Computed values

Compound & Space group & Functional & Result \\
\hline
ZrO$_2$ & P4$_2$/nmc, #137 & GGA-PBEsol & unit cell volume 66.78 Å³; number of formula units Z 2 \\
Zr$_5$RuSn$_2$ & I4/mcm, #140 & r2SCAN+rVV10 & unit cell volume (32 atoms) 694.4 Å³ \\
B1 HfN & - & r2SCAN+rVV10 & unit cell volume 91.43 Å³; number of atoms in the cell 8 \\
weberite Mn$_2$Sb$_2$O$_7$ & - & r2SCAN+U & unit cell volume 787.4 Å³; number of formula units Z 6 \\
MoReS$_2$Se$_2$ & P3m1, #156 & PBE+D3(BJ) & unit cell volume 109.1 Å³; number of formula units Z 1 \\
CsNaZrSe$_3$ & Cmcm, #63 & r2SCAN+rVV10 & unit cell volume 771.6 Å³; number of atoms in the cell 24 \\
Dy$_2$Cr$_2$C$_3$ & C2/m, #12 & r²SCAN & unit cell volume 187.5 Å³; number of atoms in the cell 14; volume per atom 13.39 Å³ \\
LaAcSb$_2$ & R$\bar{3}$m, #166 & r²SCAN & unit cell volume (hexagonal axes) 448.2 Å³; number of formula units Z 3; volume per atom 37.35 Å³ \\
Au$_2$CuSn$_3$ & P6$_3$22, #182 & GGA-PBEsol & unit cell volume 254.6 Å³; number of atoms in the cell 12 \\
La8As2PNS3 & C2/m & GGA-PBEsol & unit cell volume 809.8 Å³; number of formula units Z 2 \\
face-centered cubic Pd & - & MACE-MPA-0 (machine-learned potential) & unit cell volume 62.08 Å³; number of atoms in the cell 4 \\
Mg$_6$STe$_5$ & P3m1, #156 & r²SCAN & unit cell volume 380.5 Å³; number of formula units Z 1; volume per atom 31.71 Å³ \\
AuInSn & P4$_2$/mmc, #131 & PET-MAD-S 1.6 (machine-learned potential) & unit cell volume 147.6 Å³; number of atoms in the cell 6; volume per atom 24.59 Å³ \\
cooperite (PtS) & - & PET-OMat-S (machine-learned potential) & unit cell volume 76.07 Å³; number of formula units Z 2; volume per atom 19.02 Å³ \\
GeAs$_2$S$_2$Te$_2$ & Imm2, #44 & r²SCAN & unit cell volume 354.1 Å³; number of atoms in the cell 14 \\
c-Zr3N4 & I-43d & GAM & unit cell volume (Z = 4) 324.6 Å³ \\
ZnAg$_6$Cl$_8$ & Fm$\bar{3}$m, #225 & GFN1-xTB (tight binding) & unit cell volume 1347 Å³; number of atoms in the cell 60 \\
NaCl·2H$_2$O & P2$_1$/c, #14 & r2SCAN+rVV10 & unit cell volume (32 atoms) 365.8 Å³ \\
InAl$_3$As$_4$ & P3m1, #156 & HSE & unit cell volume 193.9 Å³; number of formula units Z 1 \\
La$_2$MgNiO$_5$ & P2$_1$/m, #11 & r2SCAN+U & unit cell volume 966.2 Å³; number of formula units Z 8 \\
SrCr$_2$O$_4$ & Pmmn, #59 & r²SCAN & unit cell volume (Z = 4) 349.4 Å³ \\
ZnRh2SiS6 & P21/c & r2SCAN+rVV10 & unit cell volume (Z = 4) 718.0 Å³ \\
AuPd$_4$ & Immm, #71 & r²SCAN & unit cell volume 154.3 Å³; number of formula units Z 2 \\
BeZn$_2$S$_2$Se & P3m1, #156 & PBEsol+D3(BJ) & unit cell volume (6 atoms) 108.4 Å³ \\
C$_8$H$_{10}$BaN$_2$O$_7$ & C2/c, #15 & r2SCAN+rVV10 & unit cell volume (Z = 4) 1061 Å³ \\
Sr$_2$Au$_2$PSb & Amm2, #38 & HSE & unit cell volume 310.4 Å³; number of formula units Z 2 \\
ScOs$_2$BC$_2$ & P6$_3$/mmc, #194 & r²SCAN & unit cell volume (Z = 2) 128.3 Å³ \\
Y$_5$N & R$\bar{3}$m, #166 & DFT-LDA & unit cell volume (hexagonal axes, 18 atoms) 443.5 Å³ \\
AgCrGe$_2$O$_6$ & C2/c, #15 & PBE+U & unit cell volume 495.2 Å³; number of formula units Z 4 \\
Ti$_5$Si & R32, #155 & SevenNet-0 (machine-learned potential) & unit cell volume (hexagonal axes) 292.9 Å³; number of formula units Z 3 \\
MoGeSi & C2/c, #15 & GGA-PBEsol & unit cell volume 168.7 Å³; number of atoms in the cell 12 \\
Ba2PN3 & P-1 & r²SCAN & unit cell volume 206.8 Å³; number of formula units Z 2; volume per atom 17.23 Å³ \\